First-principles data

Within r²SCAN, Y6Cu5Al (space group No. 65) is found to have a cell volume of 511.4 Å³ and a number of formula units Z of 2.
CsRbHg2 (space group No. 2) was studied in PET-MAD-S 1.6 (machine-learned potential), where its cell volume equals 349.6 Å³, its number of formula units Z equals 2 and its volume per atom equals 43.71 Å³.
Ti2SnS5Se (space group No. 156) was studied in DFT-LDA, where its cell volume equals 174.2 Å³ and its number of formula units Z equals 1.
Nb3B3C (space group Cmcm) was studied in r²SCAN, where its cell volume equals 293.4 Å³, its number of atoms in the cell equals 28 and its volume per atom equals 10.48 Å³.
Within HSE, La3Ni2N6 (space group No. 139) (remark: not the ground state; doubtful) is found to have a cell volume of 307.6 Å³ and a number of atoms in the cell of 22.
TiSnS4 (space group No. 74) was studied in GGA-PBE, where its cell volume equals 537.8 Å³ and its number of atoms in the cell equals 24.
Rb2Ga2As2O (space group C2/m) was studied in MACE-MPA-0 (machine-learned potential), where its cell volume equals 353.6 Å³ and its number of formula units Z equals 2.
InAlS3 (space group R-3) was studied in SevenNet-0 (machine-learned potential), where its cell volume (hexagonal axes, Z = 6) equals 602.7 Å³.